Simulation summary

crystal & symmetry & functional & result \\
\hline
rhombohedral AlBaCoZn & R3m, #160 & vdW-DF & unit cell volume (hexagonal axes, 12 atoms) 283.4 Å³ \\
Pb4Se3Te & Cmmm & LAK & unit cell volume 525.6 Å³; number of formula units Z 2; volume per atom 32.85 Å³ \\
cubic LiMgPtSb & F-43m, #216 & PBE & cell volume V (Z = 4) 285.8 Å³ \\
rhombohedral PtRu2 & R-3m, #166 & r²SCAN & conventional cell volume (hexagonal axes, 18 atoms) 253.8 Å³; volume per atom 14.10 Å³ \\
orthorhombic CmCoH4 & Cmcm, #63 & r²SCAN & conventional cell volume 208.3 Å³; number of atoms in the cell 24 \\
tetragonal AlTa2 & I4/mcm, #140 & PBEsol & unit-cell volume (Z = 4) 202.0 Å³; volume per atom 16.84 Å³ \\
trigonal AlInLa2Pd4 & P-3m1, #164 & PBEsol & cell volume 165.7 Å³; number of atoms in the cell 8; volume per atom 20.71 Å³ \\
orthorhombic Sc7Si2Te2 & Imm2, #44 & r2SCAN+rVV10 & unit-cell volume (Z = 2) 483.3 Å³ \\
tetragonal BCuS6Si2 & I-42d, #122 & r2SCAN+rVV10 & unit cell volume 715.6 Å³; number of atoms in the cell 40; volume per atom 17.89 Å³ \\
Gd4GaSbS9 & Aea2 & HSE06+D3 & unit-cell volume (120 atoms) 2554 Å³ \\
Rh2SbAsSe2 & P21 & PBEsol & unit cell volume 221.4 Å³; number of formula units Z 2; volume per atom 18.45 Å³ \\
InGaP2 & R3m & HSE06 & volume of the conventional unit cell (hexagonal axes) 552.2 Å³; number of formula units Z 6 \\
rhombohedral CoNiRu2 & R-3m, #166 & PBEsol & volume of the unit cell (hexagonal axes, 12 atoms) 143.7 Å³ \\
BeZnPo2 & I-42d & r²SCAN & cell volume 452.5 Å³; number of formula units Z 4 \\
SnSbSe3 & R3m & r2SCAN+rVV10 & unit-cell volume (hexagonal axes) 395.7 Å³; number of formula units Z 3 \\
NaFe3Cl12 & R3c & r2SCAN+U+rVV10 & unit cell volume (hexagonal axes) 2761 Å³; number of atoms in the cell 96 \\
monoclinic Ag2CoGe2Te5 & Cm, #8 & r²SCAN & volume of the unit cell 1054 Å³; number of formula units Z 4; volume per atom 26.36 Å³ \\
tetragonal AsSr2 & I4/mmm, #139 & BLYP & cell volume (12 atoms) 419.8 Å³ \\
Ti3CN2 & I4/mmm & PBEsol & cell volume V 113.9 Å³; number of formula units Z 2 \\
tetragonal F6KSb & P42/mcm, #132 & r2SCAN+rVV10 & unit cell volume (16 atoms) 257.0 Å³ \\
monoclinic O8Sb2Te & P21/c, #14 & HSE06 & unit cell volume (22 atoms) 251.9 Å³ \\
rock-salt NZr & Fm-3m, #225 & rVV10 & unit-cell volume (8 atoms) 99.14 Å³ \\
tetragonal CoCuPt & P4mm, #99 & EAM (force field) & conventional cell volume (6 atoms) 73.76 Å³ \\
tetragonal B4Ir4Tb & P42/n, #86 & r²SCAN & cell volume V (Z = 2) 229.0 Å³; volume per atom 12.72 Å³ \\
rhombohedral S3SeTeZn5 & R3m, #160 & r2SCAN+SOC & unit cell volume (hexagonal axes) 656.5 Å³; number of formula units Z 3 \\
monoclinic GeN8Si4Sn & Pm, #6 & GFN1-xTB (tight binding) & cell volume 165.0 Å³; number of formula units Z 1 \\
monoclinic C8H6O2 & P21/c, #14 & r2SCAN+rVV10 & unit cell volume (Z = 4) 595.8 Å³; volume per atom 9.310 Å³ \\
trigonal S3Se3Sn2Ti & P3m1, #156 & r2SCAN+rVV10 & volume of the unit cell (Z = 1) 211.1 Å³ \\
rhombohedral Al3Te2 & R-3m, #166 & BEEF-vdW & cell volume (hexagonal axes) 372.2 Å³; number of atoms in the cell 15 \\
hexagonal Cu2Pb3Ti3 & P-62m, #189 & r2SCAN+rVV10 & unit cell volume 148.4 Å³; number of atoms in the cell 8 \\
monoclinic GeS4Sn2 & P21/m, #11 & r2SCAN+rVV10 & volume of the conventional unit cell (14 atoms) 344.7 Å³ \\
Pd3Au2AgIn2 & R3m & HSE06 & unit cell volume (hexagonal axes, 24 atoms) 411.9 Å³; volume per atom 17.16 Å³ \\